Compound; Space group; Theory; Result
monoclinic KAc2NbO6; C2/m, monoclinic; r2SCAN meta-GGA; "m*_DOS (electrons) 3.1 mₑ; effective conduction band density of states (300 K) 1.4e+20 cm⁻³; energy separation to the next conduction band 0.14 eV; effective mass of holes 5.4 mₑ; hole density-of-states effective mass 11 mₑ; 300 K effective density of valence-band states N_V 9.2e+20 cm⁻³"
rhombohedral RbTlAg2Cl6; R3, rhombohedral; r²SCAN+rVV10; "m*_DOS (electrons) 0.67 mₑ; effective conduction band density of states (300 K) 1.4e+19 cm⁻³; energy separation to the next conduction band 2.52 eV; effective mass of holes 2.1 mₑ; hole density-of-states effective mass 7.5 mₑ; 300 K effective density of valence-band states N_V 5.2e+20 cm⁻³"
tetragonal AcSeI; P4/nmm, tetragonal; r²SCAN+rVV10; "m*_DOS (electrons) 0.93 mₑ; effective conduction band density of states (300 K) 2.3e+19 cm⁻³; energy separation to the next conduction band 0.00 eV; effective mass of holes 0.89 mₑ; hole density-of-states effective mass 3.0 mₑ; 300 K effective density of valence-band states N_V 1.3e+20 cm⁻³"
Cs2TlRuOF5; I4mm; r2SCAN meta-GGA; "m*_DOS (electrons) 24 mₑ; effective conduction band density of states (300 K) 2.9e+21 cm⁻³; energy offset of the next same-spin conduction band 0.00 eV; hole density-of-states effective mass 21 mₑ; 300 K effective density of valence-band states N_V 2.5e+21 cm⁻³; valence-band separation E_v1 − E_v2 within the VBM spin channel 0.41 eV"
Y2NBr2Cl; C2/m; r²SCAN+rVV10; "m*_DOS (electrons) 1.3 mₑ; effective conduction band density of states (300 K) 3.8e+19 cm⁻³; energy separation to the next conduction band 1.42 eV; effective mass of holes 2.8 mₑ; hole density-of-states effective mass 6.8 mₑ; 300 K effective density of valence-band states N_V 4.5e+20 cm⁻³"
PmCl2F; R3m; r²SCAN+rVV10; "m*_DOS (electrons) 1.2 mₑ; effective conduction band density of states (300 K) 3.2e+19 cm⁻³; energy separation to the next conduction band 1.05 eV; effective mass of holes 1.3 mₑ; hole density-of-states effective mass 1.7 mₑ; 300 K effective density of valence-band states N_V 5.8e+19 cm⁻³"
monoclinic Ca2CoTiO6; P2_1/c, monoclinic; r²SCAN+U; "m*_DOS (electrons) 3.0 mₑ; effective conduction band density of states (300 K) 1.3e+20 cm⁻³; energy offset of the next same-spin conduction band 0.00 eV; effective mass of holes 7.8 mₑ; hole density-of-states effective mass 15 mₑ; 300 K effective density of valence-band states N_V 1.5e+21 cm⁻³"
orthorhombic ordered Ba0.5Ca0.5O; Pnma, orthorhombic; r2SCAN meta-GGA; "m*_DOS (electrons) 0.76 mₑ; effective conduction band density of states (300 K) 1.7e+19 cm⁻³; energy separation to the next conduction band 0.27 eV; effective mass of holes 1.6 mₑ; hole density-of-states effective mass 2.2 mₑ; 300 K effective density of valence-band states N_V 8.1e+19 cm⁻³"
tetragonal Sr2CuF6; I4/mmm, tetragonal; r2SCAN meta-GGA; "m*_DOS (electrons) 7.3 mₑ; effective conduction band density of states (300 K) 5e+20 cm⁻³; energy offset of the next same-spin conduction band 3.07 eV; effective mass of holes 1.6 mₑ; hole density-of-states effective mass 3.4 mₑ; 300 K effective density of valence-band states N_V 1.6e+20 cm⁻³"
cubic Ba3Al2O5Cl2; I2_13, cubic; r2SCAN meta-GGA; "m*_DOS (electrons) 0.41 mₑ; effective conduction band density of states (300 K) 6.5e+18 cm⁻³; energy separation to the next conduction band 0.33 eV; effective mass of holes 18 mₑ; hole density-of-states effective mass 25 mₑ; 300 K effective density of valence-band states N_V 3.2e+21 cm⁻³"
monoclinic Rb3CeBi2Te6; C2/m, monoclinic; r²SCAN+rVV10; "m*_DOS (electrons) 11 mₑ; effective conduction band density of states (300 K) 8.6e+20 cm⁻³; energy offset of the next same-spin conduction band 0.00 eV; hole density-of-states effective mass 19 mₑ; 300 K effective density of valence-band states N_V 2e+21 cm⁻³; valence-band separation E_v1 − E_v2 within the VBM spin channel 0.97 eV"
monoclinic BaSrB2O5; P2_1/c, monoclinic; r2SCAN meta-GGA; "m*_DOS (electrons) 0.51 mₑ; effective conduction band density of states (300 K) 9.1e+18 cm⁻³; energy separation to the next conduction band 0.15 eV; effective mass of holes 11 mₑ; hole density-of-states effective mass 11 mₑ; 300 K effective density of valence-band states N_V 9.7e+20 cm⁻³"
orthorhombic SrCuPuS3; Cmcm, orthorhombic; r2SCAN meta-GGA; "m*_DOS (electrons) 5.3 mₑ; effective conduction band density of states (300 K) 3.1e+20 cm⁻³; energy offset of the next same-spin conduction band 0.04 eV; separation between E_c↑ and E_c↓ 0.62 eV; effective mass of holes 1.0 mₑ; hole density-of-states effective mass 1.0 mₑ"
K2NaLiTe2; Ibam; r²SCAN+rVV10; "m*_DOS (electrons) 0.26 mₑ; effective conduction band density of states (300 K) 3.2e+18 cm⁻³; energy separation to the next conduction band 0.81 eV; effective mass of holes 1.4 mₑ; hole density-of-states effective mass 4.1 mₑ; 300 K effective density of valence-band states N_V 2.1e+20 cm⁻³"
rhombohedral CsK2Au3P2; R-3m, rhombohedral; r²SCAN+rVV10; "m*_DOS (electrons) 0.34 mₑ; effective conduction band density of states (300 K) 5.1e+18 cm⁻³; energy separation to the next conduction band 0.41 eV; effective mass of holes 0.65 mₑ; hole density-of-states effective mass 2.1 mₑ; 300 K effective density of valence-band states N_V 7.4e+19 cm⁻³"
KAl3Si3O10(OH)2; Cc; r2SCAN meta-GGA; "m*_DOS (electrons) 0.49 mₑ; effective conduction band density of states (300 K) 8.6e+18 cm⁻³; energy separation to the next conduction band 0.16 eV; effective mass of holes 20 mₑ; hole density-of-states effective mass 21 mₑ; 300 K effective density of valence-band states N_V 2.5e+21 cm⁻³"